At the PET-OMat-S (machine-learned potential) level, NbVN2 (space group P-6) shows a volume of the unit cell (Z = 3) of 128.4 Å³.
At the r2SCAN+rVV10 level, Cs2HgS2 (space group I4/mmm) shows a volume of the unit cell of 418.3 Å³ and a number of atoms in the cell of 10.
At the DFT-r2SCAN level, Cs2BaSrCl6 (space group P4/m) shows a volume of the unit cell (10 atoms) of 378.7 Å³ and a volume per atom of 37.87 Å³.
At the DFT-PBEsol level, δ-WC shows a volume of the unit cell (Z = 1) of 20.58 Å³.
According to DFT-r2SCAN, BaSc4Ru3Ge (space group P4/nmm) has a volume of the unit cell of 368.3 Å³, a number of atoms in the cell of 18 and a volume per atom of 20.46 Å³.
According to PET-OMAD-S (machine-learned potential), Ga3AlPBi3 (space group Pmm2) has a volume of the unit cell of 227.0 Å³, a number of atoms in the cell of 8 and a volume per atom of 28.38 Å³.
At the r2SCAN0 level, Li2BaCl4 (space group I422) shows a volume of the unit cell (Z = 2) of 349.0 Å³ and a volume per atom of 24.93 Å³.
According to PET-OMat-S (machine-learned potential), Ru4Pt (space group P-3m1) has a volume of the unit cell (10 atoms) of 141.5 Å³.
At the DFT-r2SCAN level, HfZrTi8Mn2 (space group P-1) shows a volume of the unit cell (12 atoms) of 200.6 Å³ and a volume per atom of 16.72 Å³.
According to DFT-PBEsol, Ag8Au2Sn2BiSb3 (space group Fmm2) has a volume of the unit cell (64 atoms) of 1289 Å³.
According to DFT-r2SCAN, GaBH4 (space group R3m) has a volume of the unit cell (hexagonal axes, Z = 3) of 192.2 Å³.
According to DFT-r2SCAN, Ba3Ga2Ge2 (space group Immm) has a volume of the unit cell (14 atoms) of 437.0 Å³.
According to DFT-r2SCAN, Dy2MgPd2 (space group P4/mbm) has a volume of the unit cell of 219.2 Å³ and a number of atoms in the cell of 10.
At the r2SCAN+U level, NaCu3O2 (space group Ibam) shows a volume of the unit cell (24 atoms) of 306.2 Å³.
At the SevenNet-l3i5 (machine-learned potential) level, ScNbO4 (space group P-4m2) shows a volume of the unit cell of 65.65 Å³, a number of formula units Z of 1 and a volume per atom of 10.94 Å³.
At the PET-OMAD-S (machine-learned potential) level, NbVMo4 (space group P21/m) shows a volume of the unit cell (Z = 2) of 182.9 Å³ and a volume per atom of 15.24 Å³.
According to BEEF-vdW, Zr3Ni4 (space group I4/mmm) has a volume of the unit cell (14 atoms) of 223.4 Å³.
At the DFT-r2SCAN level, TiS2 (space group P-3m1) shows a volume of the unit cell of 60.57 Å³ and a number of atoms in the cell of 3.
At the r2SCAN+U level, CuCoO2 (space group C2/m) shows a volume of the unit cell of 79.44 Å³, a number of formula units Z of 2 and a volume per atom of 9.930 Å³.
At the DFT-r2SCAN level, Zr2NiGa3 (space group R-3m) shows a volume of the unit cell (hexagonal axes) of 290.1 Å³, a number of atoms in the cell of 18 and a volume per atom of 16.12 Å³.
At the DFT-r2SCAN level, V3Ru5 (space group Cmmm) shows a volume of the unit cell of 215.4 Å³, a number of atoms in the cell of 16 and a volume per atom of 13.46 Å³.
According to DFT-PBEsol, LuScMnFe3C4 (space group C2) has a volume of the unit cell of 208.9 Å³ and a number of formula units Z of 2.
At the r2SCAN+rVV10 level, Sb3SeS3 (space group P-1) shows a volume of the unit cell (14 atoms) of 387.1 Å³.
At the DFT-r2SCAN level, CaCr6Ge6 (space group Amm2) shows a volume of the unit cell (26 atoms) of 416.5 Å³.
According to DFT-r2SCAN, Ag2AlInTe4 (space group C2) has a volume of the unit cell of 517.5 Å³ and a number of formula units Z of 2.
At the DFT-r2SCAN level, HfO2 (space group C2/m) shows a volume of the unit cell of 517.8 Å³, a number of atoms in the cell of 30 and a volume per atom of 17.26 Å³.
At the r2SCAN+rVV10 level, Y4Mo4O11 (space group Pbam) shows a volume of the unit cell of 948.5 Å³ and a number of formula units Z of 4.
At the DFT-r2SCAN level, Y2Mo3O12 (space group C2/c) shows a volume of the unit cell (68 atoms) of 909.2 Å³.
According to r2SCAN+D4, H3IO2 (space group P1) has a volume of the unit cell (Z = 3) of 270.2 Å³.
At the SevenNet-l3i5 (machine-learned potential) level, HfZrV2O8 (space group C222) shows a volume of the unit cell of 312.4 Å³, a number of formula units Z of 2 and a volume per atom of 13.02 Å³.
At the r2SCAN+rVV10 level, MnI2·2H2O (space group C2/m) shows a volume of the unit cell (Z = 2) of 310.0 Å³.
At the SCAN+rVV10 level, Be3HgTe4 (space group P-43m) shows a volume of the unit cell of 199.5 Å³ and a number of formula units Z of 1.